Simulation summary

the magnesium zinc beryllium telluride Mg2ZnBeTe4 (space group Pc, #7) was studied in r2SCAN+rVV10, where its average volume per atom equals 29 A^3/atom.
LaY3Rh3PtSbTe3 (space group R3m, #160) was studied in r2SCAN+rVV10, where its shear modulus G equals 46 GPa and its Young's modulus (Y) equals 120 GPa.
ordered Sc0.5In0.5N (space group I41/amd, #141) was studied in r2SCAN, where its lattice constant a equals 4.604 Å, its c lattice constant equals 9.136 Å, its mass per unit volume equals 6.440 g cm⁻³ and its mean nearest-neighbour (NN) spacing equals 2.249 Å.
Within BLYP, filled skutterudite LaRu4P12 is found to have a formation energy from the elements of -0.6 eV atom⁻¹.
Ta2TiO6 (space group Cm) was studied in HSE06, where its calculated electronic band gap equals 0.9 eV.
Within r2SCAN+rVV10 with HSE06 band edges, the S self-interstitial in 4H-SnS2 (remark: further charges may be stable) is found to have a number of unpaired electrons per defect of charge +4 of 0.00, a number of unpaired electrons per defect of charge +3 of 1, a number of unpaired electrons per defect of charge +2 of 0.00 and a number of unpaired electrons per defect of charge 0 of 0.00.
Within PET-OMat-S (machine-learned potential), the Ni-Au-Zn-Cu compound Ni6Au3ZnCu2 (space group C2/m, #12) is found to have a formation energy from the elements of 0.0 eV atom⁻¹.
Within r2SCAN+rVV10, the silver gold telluride Ag6AuTe4 (space group Cm, #8) is found to have a formation energy from the elements of 0.0 eV atom⁻¹.
Within PBEsol, Si7C (space group P-4m2) is found to have a minimum optical phonon frequency ω_min at the Γ point (imaginary modes negative) of 103.7 cm-1, a lattice thermal conductivity at 300 K, averaged over x, y and z of 35.38 W/m-K, a basal-plane (⊥ c) lattice thermal conductivity at T = 300 K of 38.46 W/m-K, a κ_L,c(300 K) of 29.23 W/m-K and an average lattice thermal conductivity of the isotopically pure crystal at 300 K of 36.30 W/m-K.
Within an independent-particle absorption spectrum (r2SCAN, shifted to HSE06's gap), the silver zinc gallium selenide AgZn2GaSe4 (space group I-42m, #121) (gap: HSE06, wavelength: 589, thickness: 500) is found to have a calculated blueshift of the optical absorption onset from the electronic band gap of 0.07 eV, a n(589 nm) of 2.86 and a birefringence at a wavelength of 589 nm of 0.024.
Within r2SCAN + spin-orbit coupling, the rhodium nickel antimonide Rh2NiSb (space group Pmmn, #59) is found to have a spin part of the magnetisation of 0.19 T.
Within r2SCAN shifted to the HSE06 gap, Li6Be3(BO3)4 (space group P-1, #2) is found to have a direct absorption onset at α = 1 μm⁻¹ of 8.14 eV, a calculated absorption onset energy minus bandgap of 0.67 eV, a direct absorption onset at α = 10 μm⁻¹ of 8.93 eV, a direct absorption coefficient at 589 nm of 0.00 per μm and an ideal solar cell efficiency for a 0.5 μm thick absorber with direct absorption only of 0.0 %.